r2SCAN meta-GGA predicts that Rh<sub>2</sub>Ba<sub>5</sub>O<sub>9</sub> in P321 has a formation energy of -2.25 eV per atom.
rVV10 gives ordered NbS<sub>1.25</sub>Se<sub>0.75</sub> in Cm a formation energy of -1.03 eV per atom.
r2SCAN meta-GGA predicts that Sn<sub>4</sub>Au<sub>4</sub>ZrHf<sub>2</sub> in I-42m has a formation energy of -0.46 eV per atom.
r2SCAN meta-GGA predicts that Pd<sub>21</sub>Pr<sub>2</sub>P<sub>6</sub> in Fm-3m has a formation energy of -0.67 eV per atom.
vdW-DF-C09 predicts that SbGa<sub>3</sub>Se<sub>4</sub>TeS in Cm (remark: doubtful: it includes the strain energy of another functional's geometry) has a formation energy of -0.39 eV per atom.
r2SCAN meta-GGA predicts that Sr2AuIn7 in P-4m2 has a formation energy of -0.45 eV per atom.
r2SCAN meta-GGA gives InAl<sub>2</sub>B<sub>2</sub>BiSb<sub>4</sub> in Imm2 a formation energy of 0.18 eV per atom.
r²SCAN+SOC gives In<sub>2</sub>ZnPd<sub>3</sub> in P4/mmm (remark: doubtful: it includes the strain energy of another functional's geometry) a formation energy of -0.55 eV per atom.
r²SCAN+rVV10 gives Cu2BeGeS4 in I-4 a formation energy of -0.63 eV per atom.
r2SCAN meta-GGA predicts that Sn<sub>4</sub>Pd<sub>3</sub>IrSr<sub>2</sub> in P-4m2 has a formation energy of -0.68 eV per atom.
rev-vdW-DF2 gives Al<sub>2</sub>Mg<sub>2</sub>Se<sub>5</sub> in P-3m1 a formation energy of -1.05 eV per atom.
r²SCAN+U gives V<sub>3</sub>Na<sub>5</sub>F<sub>12</sub> in P-62m a formation energy of -3.06 eV per atom.
DFT (PBEsol) predicts that Be<sub>2</sub>Si<sub>2</sub>BiSb<sub>3</sub> in C2 has a formation energy of 0.15 eV per atom.
HSE06 hybrid DFT predicts that AlCo<sub>3</sub>Sc<sub>2</sub> in P6<sub>3</sub>/mmc (remark: doubtful: a missing or small moment may come from starting with too little spin, or none) has a formation energy of -0.11 eV per atom.
r2SCAN meta-GGA gives Al<sub>2</sub>Ga<sub>12</sub>Zn<sub>5</sub> in C2/m a formation energy of 0.11 eV per atom.
PET-OMat-S (machine-learned potential) gives Ag4Mg2InGa in P4/mmm a formation energy of -0.16 eV per atom.
r2SCAN meta-GGA gives Tl2MnHf2S6 in C2/m a formation energy of -1.34 eV per atom.
r²SCAN+U predicts that CuGeTeO6 in C2/c has a formation energy of -1.29 eV per atom.
r²SCAN+D3(BJ) predicts that ordered InGaTe<sub>2.5</sub>S<sub>0.5</sub> in Cm has a formation energy of -0.42 eV per atom.
r²SCAN+rVV10 predicts that K3La2CeS6 in C2/m has a formation energy of -2.18 eV per atom.
DFT-LDA gives Au<sub>8</sub>FeMnSc<sub>2</sub> in I4/mmm (remark: doubtful: it includes the strain energy of another functional's geometry) a formation energy of -0.31 eV per atom.
r2SCAN meta-GGA predicts that IrFeCuS<sub>4</sub> in Imma has a formation energy of -0.47 eV per atom.
DFT (PBEsol) predicts that CaLi<sub>2</sub>Cl<sub>2</sub>Br<sub>2</sub> in Cmmm has a formation energy of -1.97 eV per atom.
r2SCAN meta-GGA gives ordered Mg<sub>0.5</sub>Zn<sub>0.5</sub>Te<sub>0.5</sub>Se<sub>0.5</sub> in R3m a formation energy of -0.99 eV per atom.